Calculated properties

hexagonal In3 Ir2 Nb3 in P-62m by r²SCAN → R(450 nm) 51 %, R(550 nm) 55 %, R(633 nm) 54 %, R(650 nm) 55 %
orthorhombic Ag4 Au1 Sn1 in Amm2 by r²SCAN → R(450 nm) 67 %, R(550 nm) 77 %, R(633 nm) 80 %, R(650 nm) 80 %
orthorhombic Al2 Ga1 Mg8 in Immm by r²SCAN → R(450 nm) 83 %, R(550 nm) 82 %, R(633 nm) 80 %, R(650 nm) 80 %
monoclinic C1 P2 Ti6 in C2/m by r²SCAN → R(450 nm) 47 %, R(550 nm) 51 %, R(633 nm) 52 %, R(650 nm) 52 %
Sc2MgPt in P4/mmm by r²SCAN → R(450 nm) 42 %, R(550 nm) 50 %, R(633 nm) 56 %, R(650 nm) 57 %
CrZnAl2 in I-4m2 by r²SCAN → R(450 nm) 55 %, R(550 nm) 51 %, R(633 nm) 51 %, R(650 nm) 48 %
orthorhombic Au1 Ta2 W1 in Cmmm by r²SCAN → R(450 nm) 53 %, R(550 nm) 59 %, R(633 nm) 59 %, R(650 nm) 60 %
tetragonal Dy1 Pd2 Si2 in I4/mmm by r²SCAN → R(450 nm) 42 %, R(550 nm) 51 %, R(633 nm) 59 %, R(650 nm) 59 %
orthorhombic Ge8 Pd1 Y4 in Pmm2 by r²SCAN → R(450 nm) 49 %, R(550 nm) 51 %, R(633 nm) 52 %, R(650 nm) 52 %
Mg4Pt in Pbam by r²SCAN → R(450 nm) 71 %, R(550 nm) 79 %, R(633 nm) 80 %, R(650 nm) 80 %
monoclinic Ge2 La3 Si4 in C2/m by r²SCAN → R(450 nm) 51 %, R(550 nm) 57 %, R(633 nm) 61 %, R(650 nm) 62 %
tetragonal Cu1 Ga3 Sn4 Sr2 in P-4m2 by r²SCAN → R(450 nm) 58 %, R(550 nm) 61 %, R(633 nm) 61 %, R(650 nm) 60 %
hexagonal In1 Ir1 Tb1 in P-62m by r²SCAN → R(450 nm) 52 %, R(550 nm) 46 %, R(633 nm) 49 %, R(650 nm) 52 %
orthorhombic Al1 Mo1 Zr1 in Amm2 by r²SCAN → R(450 nm) 56 %, R(550 nm) 57 %, R(633 nm) 61 %, R(650 nm) 61 %
cubic Ag4 Al4 Ba3 in I-43m by r²SCAN → R(450 nm) 50 %, R(550 nm) 54 %, R(633 nm) 53 %, R(650 nm) 53 %
tetragonal Mg8 Sr1 Zn4 in I4/mmm by r²SCAN → R(450 nm) 78 %, R(550 nm) 79 %, R(633 nm) 80 %, R(650 nm) 80 %
tetragonal Mg1 Mo1 Sn4 in I4/mcm by r²SCAN → R(450 nm) 52 %, R(550 nm) 52 %, R(633 nm) 50 %, R(650 nm) 49 %
orthorhombic Al2 Cu1 Ir1 in Cmme by r²SCAN → R(450 nm) 48 %, R(550 nm) 51 %, R(633 nm) 54 %, R(650 nm) 54 %
orthorhombic Er2 Ge5 Ru3 in Ibam by r²SCAN → R(450 nm) 44 %, R(550 nm) 45 %, R(633 nm) 43 %, R(650 nm) 44 %
cubic Al7 Ta1 in Fm-3m by r²SCAN → R(450 nm) 62 %, R(550 nm) 66 %, R(633 nm) 75 %, R(650 nm) 76 %
YRuCu in Imma by r²SCAN → R(450 nm) 55 %, R(550 nm) 62 %, R(633 nm) 61 %, R(650 nm) 61 %
IrPdSi2 in Pmc21 by r²SCAN → R(450 nm) 47 %, R(550 nm) 41 %, R(633 nm) 45 %, R(650 nm) 46 %
orthorhombic Al2 Ga1 Ni1 Rh2 Ti3 in Amm2 by r²SCAN → R(450 nm) 57 %, R(550 nm) 54 %, R(633 nm) 55 %, R(650 nm) 55 %
La2RuSi3 in Fmmm by r²SCAN → R(450 nm) 45 %, R(550 nm) 46 %, R(633 nm) 47 %, R(650 nm) 47 %
monoclinic Au1 Ge1 Sr2 in P21/m by r²SCAN → R(450 nm) 38 %, R(550 nm) 47 %, R(633 nm) 55 %, R(650 nm) 55 %
Ni2RhSe4 in P-1 by r²SCAN → R(450 nm) 49 %, R(550 nm) 52 %, R(633 nm) 51 %, R(650 nm) 51 %
monoclinic Hf6 Sc2 Zr1 in C2/m by r²SCAN → R(450 nm) 51 %, R(550 nm) 54 %, R(633 nm) 56 %, R(650 nm) 56 %
tetragonal Ac2 Ba1 Tl3 in P4/mmm by r²SCAN → R(450 nm) 60 %, R(550 nm) 67 %, R(633 nm) 68 %, R(650 nm) 68 %
monoclinic I3 La3 Ru1 in P21/m by r2SCAN+rVV10 → R(450 nm) 30 %, R(550 nm) 27 %, R(633 nm) 26 %, R(650 nm) 25 %
orthorhombic Nb1 Pt1 Rh1 Ta1 in Pmmm by r²SCAN → R(450 nm) 57 %, R(550 nm) 62 %, R(633 nm) 61 %, R(650 nm) 60 %
tetragonal Co1 Cs1 Os1 P2 in I-4m2 by r²SCAN → R(450 nm) 40 %, R(550 nm) 44 %, R(633 nm) 41 %, R(650 nm) 41 %
Y6RhPt5 in Immm by r²SCAN → R(450 nm) 37 %, R(550 nm) 48 %, R(633 nm) 58 %, R(650 nm) 59 %